Calculated properties

GFN1-xTB (tight binding) run on HfTi₃O₈ (Immm) finished: volume of the unit cell = 466.3 Å³, number of formula units Z = 4
PBEsol run on Ag₅SnSb (P4/mmm) finished: volume of the unit cell (7 atoms) = 140.5 Å³, volume per atom = 20.08 Å³
PBEsol run on Cd4HgTe5 (Imm2) finished: volume of the unit cell = 685.8 Å³, number of atoms in the cell = 20, volume per atom = 34.29 Å³
r²SCAN run on Ca₂ScRh₅B₂ (P4/mbm) finished: volume of the unit cell (Z = 2) = 292.8 Å³
PBE run on cubic PbTiO₃ finished: volume of the unit cell = 62.44 Å³, number of atoms in the cell = 5
LDA run on AlB2N3 (C2/m) finished: volume of the unit cell (24 atoms) = 232.1 Å³
r²SCAN+rVV10 run on HfGeO₄ (I4₁/a) finished: volume of the unit cell (24 atoms) = 245.8 Å³
r²SCAN run on Na₂(BF₄)F (I4₁/amd) finished: volume of the unit cell = 423.7 Å³, number of formula units Z = 4
r²SCAN run on Ba2Al2O5 (P4/mmm) finished: volume of the unit cell = 119.8 Å³, number of formula units Z = 1, volume per atom = 13.31 Å³
SevenNet-l3i5 (machine-learned potential) run on CrPd₂Ni₃P₃ (Amm2) finished: volume of the unit cell = 218.6 Å³, number of formula units Z = 2, volume per atom = 12.14 Å³
MACE-MPA-0 (machine-learned potential) run on Ba₂AlTaO₆ (P4/mmm) finished: volume of the unit cell (Z = 1) = 133.9 Å³, volume per atom = 13.39 Å³
PET-OMat-S (machine-learned potential) run on WMoN (P2/m) finished: volume of the unit cell = 72.87 Å³, number of formula units Z = 2
PBEsol run on BaSr3Mg2Si4O14 (Cm) finished: volume of the unit cell = 676.2 Å³, number of atoms in the cell = 48
OFR2 run on RhPt₂Zn (Cmmm) finished: volume of the unit cell = 113.6 Å³, number of atoms in the cell = 8, volume per atom = 14.20 Å³
r²SCAN run on VNb₃C₂N₂ (P3m1) finished: volume of the unit cell = 85.18 Å³, number of atoms in the cell = 8, volume per atom = 10.65 Å³
HSE06 run on defect chalcopyrite CdAl2S4 (I-4) finished: volume of the unit cell = 322.8 Å³, number of formula units Z = 2
HSEsol run on Mg₁₂Zn₃GaSe₁₆ (R3m) finished: volume of the unit cell (hexagonal axes, 192 atoms) = 4829 Å³
rev-vdW-DF2 run on ZnSnS₂ (P-6m2) finished: volume of the unit cell (8 atoms) = 220.5 Å³
r²SCAN+rVV10 run on BiAsSe₃ (R3m) finished: volume of the unit cell (hexagonal axes) = 389.4 Å³, number of formula units Z = 3
r²SCAN run on SrAlF5 (P212121) finished: volume of the unit cell (Z = 4) = 342.7 Å³
HSE12s run on CaMgAg (I4mm) finished: volume of the unit cell = 152.1 Å³, number of atoms in the cell = 6
r²SCAN run on In5As3S3 (Pmm2) finished: volume of the unit cell = 314.9 Å³, number of formula units Z = 1
GAM run on La₅PSb₄ (I4/mmm) finished: volume of the unit cell = 702.5 Å³, number of formula units Z = 2
HSE06 run on Cr2B (Fddd) finished: volume of the unit cell (48 atoms) = 434.4 Å³
r²SCAN run on Sr₃Ga (P6₃/m) finished: volume of the unit cell = 321.4 Å³, number of atoms in the cell = 8
HSE06+D3 run on CsErZnTe₃ (Cmcm) finished: volume of the unit cell (Z = 4) = 799.0 Å³
r²SCAN run on BaZrN₂ (P4/nmm) finished: volume of the unit cell (Z = 2) = 146.1 Å³
PBEsol run on Cu₉In₂Ge (P4/mmm) finished: volume of the unit cell (12 atoms) = 158.1 Å³, volume per atom = 13.18 Å³
r²SCAN run on LaScCu₂O₄ (P-3m1) finished: volume of the unit cell = 124.4 Å³, number of atoms in the cell = 8, volume per atom = 15.55 Å³
r²SCAN+rVV10 run on C₁₂H₁₁ClN₂O (P2₁) finished: volume of the unit cell = 523.8 Å³, number of atoms in the cell = 54, volume per atom = 9.700 Å³
HISS run on In₂BiSbTe₄ (P2/m) finished: volume of the unit cell = 262.0 Å³, number of formula units Z = 1
r²SCAN run on AuZnIn4 (P4/mmm) finished: volume of the unit cell (6 atoms) = 140.9 Å³